Computed values

SnY2LaN [P4/mmm, tetragonal] by r2SCAN meta-GGA (remark: metallic, and in good metals electrons carry most of the heat) => K/G 1.69, P-wave velocity VP 4.94 km/s, speed of sound (transverse waves) 2.84 km/s, mean sound velocity vm 3.15 km/s, Debye temperature TD 327 K, κ_min 0.72 W/m-K
YSi2TaO8 [I-4m2, tetragonal] by WC => computed band gap 3.38 eV
Al3CoLa3Ge2 [P-62m, hexagonal] by r2SCAN meta-GGA => lanthanum electric field gradient (Vzz) 4.81 ×10²¹ V/m², asymmetry parameter of the electric field gradient at La 0.88, La NQCC (absolute value) 23.9 MHz, highest NQR transition frequency for La 4.70 MHz, cobalt electric field gradient (Vzz) 5.43 ×10²¹ V/m², asymmetry parameter of the electric field gradient at Co 0.00
Zn2LaGe2 [P4/nmm, tetragonal] by r2SCAN meta-GGA => 5d orbital population per La atom (occupied states) 2.2, mean energy of the filled lanthanum 5d states measured from the Fermi level -3.44 eV, 4f orbital population per La atom (occupied states) 0.2, mean energy of the filled lanthanum 4f states measured from the Fermi level -1.75 eV, 3d orbital population per Zn atom (occupied states) 9.9, mean energy of the filled zinc 3d states measured from the Fermi level -8.21 eV
HfIn2N3 [P-3m1, trigonal] by WC (remark: doubtful: it includes the strain energy of another functional's geometry) => E_form -0.58 eV/atom
Sc3S2 [R-3m] by r2SCAN meta-GGA => E_form -1.69 eV/atom
Co2YP2 [I4/mmm, tetragonal] by r2SCAN meta-GGA => E_form -1.03 eV/atom
InCuF6 [C2/m, monoclinic] by r2SCAN+rVV10 => conduction-band effective mass 16.00 m₀
SrBa2SeO6 [Fm-3m, cubic], H_i by r2SCAN with HSE06 band edges (remark: further charges may be stable) => (-1/+1) transition level above the valence band 3.09 eV, (-1/+1) transition level below the conduction band 1.48 eV
PuAg3Li2O6 [C2/m, monoclinic] by r2SCAN meta-GGA => averaged Li self-IFC 49 N/m, averaged Ag self-IFC 135 N/m, averaged Pu self-IFC 733 N/m, averaged O self-IFC 169 N/m
Cd2Ba5Sb4O2 [C2/m, monoclinic] by r2SCAN + spin-orbit coupling (remark: The undoped crystal's own electrons and holes change the coefficient by 10 μV/K or more up to 10¹⁸ per cm³ at 300 K, up to 10²⁰ at 600 K and up to 10²⁰ at 900 K, and the second set's often at heavier doping and lower temperature too. Those values, of which some even have their sign reversed, hang on the gap, and on giving electrons and holes the same relaxation time. r2SCAN usually makes a gap too narrow. HSE06 gives these bands a gap of 0.37 eV) => 300 K thermoelectric power (TEP) without doping -16 μV/K, 600 K thermoelectric power (TEP) without doping -76 μV/K, 900 K thermoelectric power (TEP) without doping -90 μV/K
C16H19NO2S [P-1, triclinic] by HSE06 hybrid DFT => computed minimum direct band gap 4.35 eV, computed band gap including spin-orbit coupling 4.34 eV
CaFe2P4O14 [P-1, triclinic], (112) face, O termination above O and O by r2SCAN+U => computed forbidden gap width at the crystal surface 1.29 eV
PtNb2Ta5 [C2/m, monoclinic] by r2SCAN meta-GGA => niobium electric field gradient (Vzz) 6.04 ×10²¹ V/m², Nb NQCC (absolute value) 46.7 MHz, highest NQR transition frequency for Nb 7.78 MHz
GaFeCo2 [P4/mmm, tetragonal] by r2SCAN meta-GGA => bulk modulus 197 GPa
Ga4Sc2FeCu5O13 [P-6m2, hexagonal] by r2SCAN+U => E(lowest collinear) − E(spin spiral) 22.8 meV per magnetic atom, turn angle per unit length of the magnetic spiral 775 ° per nm, real-space periodicity of the spiral magnetic order 5 Å, spin-spiral turn angle between the closest neighbors that turn, measured from collinear alignment 60 deg
C9H16BNS [Cc, monoclinic] by HSE06 hybrid DFT => computed band gap 4.26 eV
GaRuCrHf [F-43m, cubic] by r2SCAN meta-GGA => net magnetization 0.75 μ_B/atom
rhombohedral NaLuS2(0001) on rhombohedral RbDyO2(0001), coincidence cell 2 by r2SCAN+rVV10 => work of separation per unit area 1.16 J m⁻², minimum interfacial distance 2.28 Å, interface dipole barrier 2.27 eV
Ni2Cu3Ga [Cmcm] by r2SCAN meta-GGA => width of the hyperbolic region 0.00 eV, mean imaginary dielectric constant ε₂ due to interband transitions at wavelengths of 800 to 2500 nm 39
IrRuB2 [P-6m2, hexagonal] by r2SCAN meta-GGA => Ru 4d contribution to N(EF) in states per eV per Ru atom 0.48, Ir 5d contribution to N(EF) in states per eV per Ir atom 0.48, B 2p contribution to N(EF) in states per eV per B atom 0.090
Bi2CaSe4 [R-3m, rhombohedral], at 600 K by r2SCAN+rVV10 => heat-carrier mean free path (median) 11 nm, median phonon group velocity (heat-carrying modes) 1.5 km/s, median lifetime of the phonons responsible for heat conduction 7.5 ps
TlSn2Br6 [C2/m] by r2SCAN+rVV10 => unscreened Drude plasma energy 2.74 eV, minimum unscreened plasma energy over polarizations 0.13 eV, lowest plasmon frequency 2.22 eV, onset of interband transitions 3.51 eV, width Δ(ħω) of the transparency band above the plasmon 1.29 eV, solar absorptivity of the opaque material 70 %
MnCdO3 [Pnma, orthorhombic] by r2SCAN+U => ρ 6.94 g/cc, energy relative to competing phases 83 meV per atom